| crystal | space group | functional | result |
|---|---|---|---|
| SrPt2Au3 | P6/mmm, #191 | SevenNet-l3i5 (machine-learned potential) | unit cell volume 125.7 Å³; number of atoms in the cell 6; volume per atom 20.95 Å³ |
| Ba2SrIn2 | P-3m1, #164 | HISS+SOC | unit-cell volume (5 atoms) 216.9 Å³ |